Calculated properties

crystal & space group & method & avg. Bader vol. (Ag) [Å³] & avg. Bader vol. (Mn) [Å³] & avg. Bader vol. (Te) [Å³] \\
\hline
AgMnTe₃ & C2/c & r2SCAN+rVV10 & 21.9 & 12.9 & 33.5 \\